First-principles data

When Y2RhPdGa4 (space group Amm2) is calculated with DFT-r2SCAN, the reflectance (450 nm) is 46 %, the reflectance (550 nm) is 51 %, the reflectance (633 nm) is 54 % and the reflectance (650 nm) is 54 %.
When tetragonal YC2 (space group I4/mmm) (uniaxial [110] strain of +2%) is calculated with DFT-PBEsol, the lowest optical phonon at the zone centre (negative if imaginary) is 302.3 cm⁻¹.
When BaSrScNbO6 (space group Cm) ((001) plane strained biaxially by +1%) is calculated with RS-DDH, the computed smallest direct gap is 4.787 eV.
We ran DFT-r2SCAN on TaMnPt2 (space group P4/mmm) and found that its resistivity times mean free path along worst axis is 19.7 ×10⁻¹⁶ Ω m² and its spin polarisation of current is -66 %.
When HfCu6Si2 (space group P4/mmm) is calculated with DFT-r2SCAN, the states at Fermi level with spin-orbit coupling is 0.33 per eV per atom and the cohesive energy with spin-orbit coupling is 4.51 eV/atom.
When ordered Cd0.25Zn0.75Se (space group Pmm2) is calculated with DFT-r2SCAN, the volume is 24.1 Å³ per atom.
When α-MnMoO4-type CrVO4(001) surface (2 O termination above Cr (out of CrO) and 2 O, from the bulk band edges) is calculated with r²SCAN+U, the surface ionization energy is 7.32 eV.
When the Ge_Ga-In_Ga associate in GaN is calculated with DFT-HSE06 (remark: shallow levels aren't counted), the only stable charge is 1 e.
We ran DFT-r2SCAN on Sc4SiS3 (space group I4/mmm) and found that its states at the Fermi level is 0.37 per eV per atom.
When CrTiMoO6 (space group P4_2nm) is calculated with r²SCAN+U and HSE06 (remark: signs depend on the cell's orientation), the piezoelectric strain coefficient (d15) is 6.1 pC/N, the piezoelectric strain coefficient (d31) is -0.2 pC/N and the piezoelectric strain coefficient (d33) is 3.6 pC/N.
When the (10-13) surface of TiNi3 (space group P63/mmc) (no spin) is calculated with DFT-r2SCAN, the surface energy is 2.63 J/m².
When Sc2Sn3Bi (space group I41/amd) is calculated with DFT-r2SCAN, the wavelength (dip in reflectance) is 510 nm and the reflectance (dip in reflectance) is 54 %.
When Hf2PdAg3 (space group P4mm) is calculated with DFT-r2SCAN, the states at the Fermi level is 0.26 per eV per atom.
We ran DFT-r2SCAN on Mg3PtO2(BO3)2 (space group C2/m) (at 300 K) and found that its median speed (heat carriers along the best direction) is 3.2 km/s and its median lifetime (heat carriers along the best direction) is 14 ps.
We ran r²SCAN+U on MgMn(CO3)2 (space group R-3) and found that its gap slope with pressure is -26.2 meV/GPa, its computed gap slope with log volume is 2.88 eV, its computed least direct gap slope with log volume is 3.17 eV, its log moment slope with log volume is 0.04 and its hydrostatic bulk modulus is 110 GPa.
When a tetragonal K2MgH4(001)/hexagonal WSe2(0001) heterostructure is calculated with r²SCAN+rVV10 with HSE06 band edges, the valence offset (film less substrate) is 0.40 eV and the conduction offset (film less substrate) is 3.59 eV.
We ran r²SCAN+U on norrishite (K0.5Li0.5MnSi2O6) and found that its net magnetic moment is 0.00 μB per atom.
When Ga5Ge2 (space group Cmc2_1) is calculated with DFT-r2SCAN, the net magnetic moment is 0.00 μB per atom.
We ran r²SCAN+rVV10 on 119Sn Mössbauer spectroscopy of Rb3Ag2SnCl9 (space group P-3m1) and found that its isomer shift against CaSnO3 or SnO2 (Sn) is 1.15 mm/s, its quadrupole splitting (Sn) is -0.03 mm/s, its field gradient Vzz (Sn) is 0.32 ×10²¹ V/m² and its field gradient's asymmetry (Sn) is 0.00.
When C26H20N2O4S4 (space group P-1) is calculated with DFT-HSE06, the computed band gap is 1.72 eV.
When Na2RbPS4 (space group I-42m) is calculated with DD-r²SCANH, the computed smallest direct gap is 5.040 eV.
We ran Boltzmann equation in r²SCAN on NaYCd2S4 (space group P-3m1) (temperature: 300) and found that its mean lattice thermal conductivity at 300 K by the Boltzmann equation in r2SCAN is 3.64 W/(m K), its lattice thermal conductivity in r2SCAN at 300 K in the worst direction is 1.95 W/(m K), its ratio of the lattice thermal conductivity in r2SCAN at 300 K in the best direction to that in the worst is 2.3, its mean width of the phonons, as a share of their frequency, in r2SCAN at 300 K is 2.9 % and its share of the lattice thermal conductivity that is tunnelling between modes at 300 K by the Boltzmann equation in r2SCAN is 3.26 %.
When neutral Zr_Hf in HfZr5N6 (space group P-6m2) (periodic cell with 48 atoms) is calculated with DFT-r2SCAN, the density of states within about 0.4 eV of the Fermi level is 0.244 states/eV per atom.
Experiment gives YbS (Fm-3m) a band gap of 1.0 eV (approximate value). We ran DFT (LDA) on NaCl-type YbS and found that its computed band gap is 0.00 eV.